Computed values

* In3 P1 Sb2 (P3m1): PET-MAD-S 1.6 (machine-learned potential) lowest ω_opt(Γ) (< 0 if imaginary) 33.21 1/cm
* Cl6 Ge1 Rb1 Sc1 (P312): r2SCAN+rVV10 avg. Bader charge (Rb) 0.89 e, avg. Bader charge (Sc) 2.01 e, avg. Bader charge (Ge) 1.21 e, avg. Bader charge (Cl) -0.69 e
* Cl8 H2 Os1 Rb1 (P-1): HSE06 calculated min. direct gap 2.32 eV
* Ni4VO5 (I4/m), temperature: 300: Boltzmann equation in the hybrid HSE06 HSE06-BTE average phonon linewidth normalized by frequency at room temperature 1.75 %, ratio of coherences' conductivity κC to total lattice thermal conductivity at room temperature (Boltzmann equation, HSE06) 2.28 %
* Pt6 Sb1 Sc1 (P4/mmm): r²SCAN volume 16 Å³/atom
* Ca2 P2 Sr1 (P-3m1): HSE06 calculated band gap 2.3 eV
* La2 S2 Te1 (Immm): r2SCAN+rVV10 electron DOS effective mass 0.89 m_0, Nc at room temperature 2.1e+19 per cm³, spacing of the two lowest CBs 0.43 eV, hole effective mass 3.2 m_0, effective hole mass for density of states calculations 5.0 m_0, hole effective density of states (Nv) at room temperature 2.8e+20 per cm³
* H4 K3 Pd2 (Cmcm): r²SCAN calculated band gap 0.0 eV
* Cu1 La1 S2 (P21/c), copper-on-lanthanum antisite defect, under the most favorable growth conditions for the defect: r2SCAN with HSE06 band edges defect formation energy at the valence band maximum (q = -1) 2.11 eV, defect formation energy at the valence band maximum (q = -2) 3.12 eV, defect formation energy at the valence band maximum (q = -4) 8.05 eV
* B2 MnNi: r²SCAN lattice mismatch strain on Si(111) (best symmetry-preserving match) 6.8 %, area of the smallest cell lattice-matched to silicon (111) to within 2% 193 Å², in-plane strain for the best simple symmetry-conserving match to the silicon (111) substrate 6.8 %, in-plane strain for the best simple epitaxial match to the silicon (111) substrate 6.8 %
* Ga1 In1 O4 Zn1 (P2/m), aluminum–vacancy defect pair (Al_Zn–V_In), chemically ordered alloy: PBE0 (remark: Al_Zn–v_In can rearrange into a lower defect) transition level ε(-1/-2) measured from the VBM 1.65 eV
* O6 Rb2 Te1 Ti1 (R3): r²SCAN frequency of the highest phonon mode 697 1/cm, frequency of the uppermost LO branch as q → 0 697 1/cm, arithmetic mean of the phonon frequencies 338 1/cm, Debye characteristic temperature from the first moment of the phonon spectrum 648 K, largest phonon band gap 36 1/cm, E_ZPE 62.9 meV per atom